DFT results

Calculations on Sc3GaN4 (space group C2/m) with DFT (r2SCAN) yield a cell volume of 174.8 Å³ and a number of atoms in the cell of 16.

Calculations on zinc sulfide (space group Pnma, orthorhombic) with r2SCAN+D4 yield a cell volume (Z = 4) of 164.4 Å³ and a volume per atom of 20.55 Å³.